First-principles data

C11H9NO4 (space group P2_1) by r2SCAN+rVV10 => electron effective mass at 2° from the a axis 9.2 m_0, electron effective mass me* along the b direction 13 m_0, electron effective mass at 2° from c* 27 m_0
K2NpPbSe4 (space group P2/m) by r2SCAN+rVV10 => electron effective mass me* along the b direction 4.9 m_0
Br6InPmSn (space group P-31c) by r2SCAN+rVV10 => electron effective mass in the ab plane 2.5 m_0, effective mass of electrons along the crystallographic c axis 1.3 m_0
Ac4SeS5 (space group Immm) by r2SCAN+rVV10 => effective mass of electrons along the crystallographic a axis 0.31 m_0, electron effective mass me* along the b direction 0.34 m_0, effective mass of electrons along the crystallographic c axis 47 m_0
cadmium iodide (space group R-3m) by r2SCAN+rVV10 => electron effective mass in the ab plane 0.45 m_0, effective mass of electrons along the crystallographic c axis 1.8 m_0
potassium hexaiodotechnetate(IV) (space group P2_1/c) by r2SCAN+rVV10 => electron effective mass me* along the b direction 1.1 m_0, effective mass of electrons along the crystallographic a axis 1.3 m_0
Rb2CuHCl6 (space group I4/mmm) by r2SCAN+rVV10 => electron effective mass in the ab plane 0.94 m_0
yttrium(III) selenide (space group C2/c) by r2SCAN+rVV10 => me* (3° from [101]) 0.36 m_0, electron effective mass me* along the b direction 0.39 m_0, me* (2° from [10−1]) 0.61 m_0
CaCmV2O6 (space group Pc) by r2SCAN+U => electron effective mass at 2° from c* 1.6 m_0, electron effective mass at 2° from the a axis 4.5 m_0, electron effective mass me* along the b direction 6.0 m_0
Br9CsRb2Sb2 (space group P-3m1) by r2SCAN+rVV10 => electron effective mass in the ab plane 0.44 m_0, effective mass of electrons along the crystallographic c axis 0.39 m_0
C9H8Cl3NO2 (space group P-1) by r2SCAN+rVV10 => me* (19° from [1−11]) 2.2 m_0, me* (16° from [11−1]) 3.9 m_0, me* (25° from [111]) 24 m_0
BrClP2Sr4 (space group P2/m) by r2SCAN+rVV10 => electron effective mass at 8° from c* 0.46 m_0, electron effective mass perpendicular to that direction 0.47 m_0